[EAM (force field)] Ag3Al5 in P4/mmm, (110) surface, 6.1 Å film: γ_surf = 0.95 J/m2